{"compound": "triclinic V2MoSiO6", "space_group": "#1", "method": "r2SCAN+U", "highest phonon frequency [cm-1]": 764, "highest longitudinal phonon frequency at gamma [cm-1]": 760, "mean phonon frequency [cm-1]": 425, "Debye temperature of the mean phonon frequency [K]": 815, "widest phonon gap [cm-1]": 23, "zero point energy [meV/atom]": 79.0}
{"compound": "monoclinic Tl2TeI6", "space_group": "#14", "method": "r2SCAN+rVV10", "highest phonon frequency [cm-1]": 170, "highest longitudinal phonon frequency at gamma [cm-1]": 170, "mean phonon frequency [cm-1]": 66, "Debye temperature of the mean phonon frequency [K]": 127, "widest phonon gap [cm-1]": 27, "zero point energy [meV/atom]": 12.3}
{"compound": "LiCaN", "space_group": "Pnma", "method": "r2SCAN", "highest phonon frequency [cm-1]": 640, "mean phonon frequency [cm-1]": 339, "Debye temperature of the mean phonon frequency [K]": 651, "widest phonon gap [cm-1]": 0, "zero point energy [meV/atom]": 63.1, "isochoric specific heat at 298 K [J/(g K)]": 0.968}
{"compound": "La2ZnPtO6", "space_group": "P21/c", "method": "r2SCAN", "highest phonon frequency [cm-1]": 651, "highest longitudinal phonon frequency at gamma [cm-1]": 639, "mean phonon frequency [cm-1]": 301, "Debye temperature of the mean phonon frequency [K]": 577, "widest phonon gap [cm-1]": 32, "zero point energy [meV/atom]": 56.0}